First-principles data

Q: What does DFT-r2SCAN give for Ti5In4 in I4/mmm?
A: The mean Ti Bader volume is 15.0 Å³ and the mean In Bader volume is 24.1 Å³.

Task: estimate the r2SCAN+rVV10 result for AgC4NH3I in No. 2.
Answer: elastic modulus c24 1.4 GPa, elastic modulus c25 0.3 GPa, elastic modulus c26 -0.4 GPa, elastic modulus c34 -4.0 GPa, elastic modulus c35 -3.5 GPa and elastic modulus c36 -2.4 GPa

Task: estimate the r2SCAN+U result for tetratitanium heptoxide (Ti4O7) in No. 1.
Answer: maximum integrated spin magnetization within an atomic sphere 0.61 μ_B

Q: What does r2SCAN+U give for Ni2MnIrO8 in No. 65?
A: The electric field gradient (EFG) V_zz at nickel nuclei is 2.93 ×10²¹ V/m², the electric field gradient asymmetry η at the nickel nucleus is 0.14, the magnitude of the Ni quadrupole coupling constant is 11.5 MHz, the maximum nickel nuclear quadrupole resonance (NQR) frequency is 5.76 MHz, the electric field gradient (EFG) V_zz at manganese nuclei is -7.06 ×10²¹ V/m² and the electric field gradient asymmetry η at the manganese nucleus is 0.89.

Task: estimate the r2SCAN+rVV10 result for Ba5AuBi2O in No. 123.
Answer: CIELAB lightness L* 63, color coordinate a* -1, CIELAB b* (+ yellow, − blue) 1 and CIE 1976 a,b chroma 2

Task: estimate the DFT (LDA) result for BaCaF2 in No. 166 (remark: without LO-TO splitting).
Answer: maximum zone-center phonon frequency (no LO-TO splitting) 340 cm-1

Q: What does r2SCAN shifted to the HSE06 gap give for Na2Si3O7·H2O in No. 14?
A: The n(0) is 1.49, the electronic dielectric constant is 2.21, the refractive index at 589 nm is 1.50, the optical birefringence (λ → ∞) is 0.019, the birefringence Δn at 589 nm is 0.019 and the Abbe number is 76.

Task: estimate the MACE-MPA-0 (machine-learned potential) result for AlV3O6 in No. 146 (remark: not the ground state).
Answer: bulk modulus B 193 GPa